{"formula": "Hf₅ZrSe₈", "sg": "P1, No. 1", "case": "-0.5% uniaxial strain along [001]", "xc": "PET-MAD-S 1.6 (machine-learned potential)", "E_strained − E_unstrained [meV per atom]": 0.208, "uniaxial stress (tension positive) [GPa]": -0.637}
{"formula": "SnGe2SSe5", "sg": "Cm", "case": "+2.4% biaxial strain in the (001) plane", "xc": "r²SCAN+D3(BJ)", "E_strained − E_unstrained [meV per atom]": 12.35, "mean biaxial stress (tension positive) [GPa]": 3.410}
{"formula": "Zn2GeO4", "sg": "R-3", "case": "-1% uniaxial strain along [0001]", "xc": "rigid-ion Morse (force field)", "E_strained − E_unstrained [meV per atom]": 0.636, "uniaxial stress (tension positive) [GPa]": -1.536}
{"formula": "RuIr5", "sg": "Cmmm", "case": "+3% biaxial strain in the (001) plane", "xc": "SevenNet-l3i5 (machine-learned potential)", "E_strained − E_unstrained [meV per atom]": 25.08, "mean biaxial stress (tension positive) [GPa]": 8.468}
{"formula": "orthorhombic tricopper germanide", "case": "+1.6% uniaxial strain along [010]", "xc": "MACE-MPA-0 (machine-learned potential)", "E_strained − E_unstrained [meV per atom]": 1.013, "uniaxial stress (tension positive) [GPa]": 1.521}
{"formula": "Cs₂MoO₂S₂", "sg": "C2/c, No. 15", "case": "-2.4% biaxial strain in the (001) plane", "xc": "MACE-MPA-0 (machine-learned potential)", "E_strained − E_unstrained [meV per atom]": 2.838, "mean biaxial stress (tension positive) [GPa]": -0.661}
{"formula": "Sr₂Ti₂Sb₂OF₂", "sg": "I4/mmm, No. 139", "case": "+1.5% biaxial strain in the (001) plane", "xc": "PET-OMat-S (machine-learned potential)", "E_strained − E_unstrained [meV per atom]": 4.375, "mean biaxial stress (tension positive) [GPa]": 2.196}
{"formula": "C₅N₄", "sg": "R3c, No. 161", "case": "+2.25% shear strain between [1-100] and [11-20]", "xc": "rev-vdW-DF2", "E_strained − E_unstrained [meV per atom]": 0.202, "shear stress [GPa]": 0.208}
{"formula": "MnV₅B₈", "sg": "C2, No. 5", "case": "-0.5% biaxial strain in the (100) plane", "xc": "PET-OMat-S (machine-learned potential)", "E_strained − E_unstrained [meV per atom]": 0.952, "mean biaxial stress (tension positive) [GPa]": -3.526}
{"formula": "β-carborundum", "case": "-0.5% biaxial strain in the (111) plane", "xc": "r²SCAN", "E_strained − E_unstrained [meV per atom]": 1.044, "mean biaxial stress (tension positive) [GPa]": -3.171}
{"formula": "Hf₆PtSn", "sg": "P-3, No. 147", "case": "+1.5% biaxial strain in the (0001) plane", "xc": "PET-OMat-S (machine-learned potential)", "E_strained − E_unstrained [meV per atom]": 5.426, "mean biaxial stress (tension positive) [GPa]": 2.753}
{"formula": "Mg2V2O7", "sg": "P-1", "case": "-2% biaxial strain in the (010) plane", "xc": "GGA-PBEsol", "E_strained − E_unstrained [meV per atom]": 5.129, "mean biaxial stress (tension positive) [GPa]": -3.426}
{"formula": "PbSn₂S₃", "sg": "P-3m1, No. 164", "case": "-2.25% uniaxial strain along [1-100]", "xc": "optPBE-vdW", "E_strained − E_unstrained [meV per atom]": 2.598, "uniaxial stress (tension positive) [GPa]": -1.352}
{"formula": "Ba₃HfTi₂O₉", "sg": "Amm2, No. 38", "case": "-1.5% biaxial strain in the (010) plane", "xc": "PET-OMat-S (machine-learned potential)", "E_strained − E_unstrained [meV per atom]": 5.798, "mean biaxial stress (tension positive) [GPa]": -4.571}
{"formula": "TiNiGe", "sg": "Pnma, No. 62", "case": "+0.75% biaxial strain in the (001) plane", "xc": "r²SCAN+rVV10", "E_strained − E_unstrained [meV per atom]": 1.424, "mean biaxial stress (tension positive) [GPa]": 2.215}
{"formula": "Ga3AlPAs3", "sg": "Pmm2", "case": "-1.5% uniaxial strain along [010]", "xc": "GFN1-xTB (tight binding)", "E_strained − E_unstrained [meV per atom]": 1.475, "uniaxial stress (tension positive) [GPa]": -1.388}